Computed values

Q: What does HSE06 give for body-centered cubic Au (remark: doubtful: it includes the strain energy of another functional's geometry)?
A: The energy relative to fcc is 28.18 meV atom⁻¹.

Task: estimate the LDA (VWN) result for Pt (No. 166) (remark: doubtful: it includes the strain energy of another functional's geometry).
Answer: energy relative to fcc 43.83 meV atom⁻¹